With the study of a defect in HSE06 (with r²SCAN's lattice and size correction), we obtain for a F_O center in Ba2AsO3N (Pnma, #62) a defect's acceptor level by HSE06, above the valence-band top of 2.15 eV, a defect's deepest level by HSE06, from the nearer band edge of 2.15 eV and a F's donor level below the conduction-band bottom, by HSE06 of 2.33 eV.